| formula | space group | method | band narrowing at EF from r2SCAN to G0W0 [%] | r2SCAN+G0W0 occupied QP bandwidth [eV] | quasiparticle residue ZF at the Fermi surface in G₀W₀ starting from r2SCAN |
|---|---|---|---|---|---|
| Ca4O9Tl3 | C2/m, monoclinic | G0W0@r2SCAN | -9 | 4.08 | 0.519 |